Simulation summary

Calculations on Ca4PdCu3 (space group Pmm2) with r²SCAN yield an average Bader volume of Ca of 15.9 Å^3, an average Bader volume of Pd of 34.5 Å^3 and an average Bader volume of Cu of 30.2 Å^3.